[DFT (r2SCAN)] ZnV2Se4 (I41/amd) (remark: metallic, and in good metals electrons carry most of the heat): bulk over shear modulus = 2.49, longitudinal sound speed = 4.56 km/s, transverse sound speed = 2.33 km/s, mean sound speed = 2.61 km/s, Debye temperature = 281 K, minimum lattice thermal conductivity = 0.67 W/(m K)
[DFT (r2SCAN)] SnAu2Ho2 (P42/mnm) (remark: metallic, and in good metals electrons carry most of the heat): bulk over shear modulus = 2.29, longitudinal sound speed = 3.41 km/s, transverse sound speed = 1.79 km/s, mean sound speed = 2.00 km/s, Debye temperature = 210 K, minimum lattice thermal conductivity = 0.48 W/(m K)
[DFT (r2SCAN)] PtSc3N (Pnma) (remark: metallic, and in good metals electrons carry most of the heat): bulk over shear modulus = 2.54, longitudinal sound speed = 5.46 km/s, transverse sound speed = 2.78 km/s, mean sound speed = 3.11 km/s, Debye temperature = 364 K, minimum lattice thermal conductivity = 0.95 W/(m K)
[DFT (r2SCAN)] AlGa2AgY (I-4m2) (remark: metallic, and in good metals electrons carry most of the heat): bulk over shear modulus = 1.62, longitudinal sound speed = 5.10 km/s, transverse sound speed = 2.96 km/s, mean sound speed = 3.29 km/s, Debye temperature = 367 K, minimum lattice thermal conductivity = 0.86 W/(m K)